Computed values

formula; symmetry; theory; result
ordered Sr₀.₂₅Ca₀.₇₅O; #221; OFR2; "conventional cell volume 116.2 Å³; number of atoms in the cell 8; volume per atom 14.53 Å³"
AgAuNi₈; #10; PBEsol; "cell volume V 118.8 Å³; number of formula units Z 1"